Q: What does r2SCAN give for CsCd(NO2)3 [R3] (remark: without LO-TO splitting)?
A: The highest zone-center phonon frequency is 1384 cm-1.

Q: What does r2SCAN give for Ag2PdCr2S6 [C2/m] (remark: without LO-TO splitting)?
A: The highest zone-center phonon frequency is 392 cm-1.

Q: What does PBEsol give for TiIrGe [P63/mmc] (remark: without LO-TO splitting)?
A: The highest zone-center phonon frequency is 315 cm-1.

Task: estimate the HSE06 result for BeHgCd2S4 [R3m] (remark: without LO-TO splitting).
Answer: highest zone-center phonon frequency 616 cm-1

Q: What does GFN1-xTB (tight binding) give for B2NP [P-4m2] (+3% biaxial strain in the (110) plane) (remark: without LO-TO splitting)?
A: The highest zone-center phonon frequency is 904 cm-1.

Task: estimate the r2SCAN result for BaFeN3 [Cmcm] (remark: has imaginary modes; without LO-TO splitting).
Answer: highest zone-center phonon frequency 1559 cm-1

Task: estimate the r²SCAN+U result for ZnFe(O2)F5 [Imma] (remark: without LO-TO splitting).
Answer: highest zone-center phonon frequency 1626 cm-1

Task: estimate the Stillinger-Weber (force field) result for Cd5ZnSeS3Te2 [Cm] (-3% biaxial strain in the (010) plane) (remark: without LO-TO splitting).
Answer: highest zone-center phonon frequency 418 cm-1

Task: estimate the PET-MAD-S 1.6 (machine-learned potential) result for Sr2CuO3 [Immm] (+2% uniaxial strain along [001], other dimensions held) (remark: without LO-TO splitting).
Answer: highest zone-center phonon frequency 516 cm-1

Task: estimate the PET-OMat-S (machine-learned potential) result for NiCuAl2 [R3m] (remark: without LO-TO splitting).
Answer: highest zone-center phonon frequency 339 cm-1

Q: What does SevenNet-l3i5+D3(BJ) (machine-learned potential) give for CaIn2O4 [Cmcm] (+1% biaxial strain in the (100) plane) (remark: without LO-TO splitting)?
A: The highest zone-center phonon frequency is 590 cm-1.

Task: estimate the LDA result for BaSF [C2/m] (remark: without LO-TO splitting).
Answer: highest zone-center phonon frequency 502 cm-1

Task: estimate the r2SCAN result for HfZrSi2 [P4/mmm] (+3% uniaxial strain along [100], other dimensions held) (remark: without LO-TO splitting).
Answer: highest zone-center phonon frequency 356 cm-1

Task: estimate the r²SCAN+U result for ZnMnCr2O6 [R3] (remark: without LO-TO splitting).
Answer: highest zone-center phonon frequency 650 cm-1

Q: What does PET-MAD-S 1.6 (machine-learned potential) give for Au2LiZn4 [R-3m] (remark: without LO-TO splitting)?
A: The highest zone-center phonon frequency is 406 cm-1.

Task: estimate the r²SCAN+rVV10 result for Ba2MnScTe5 [Cmc21] (remark: without LO-TO splitting).
Answer: highest zone-center phonon frequency 224 cm-1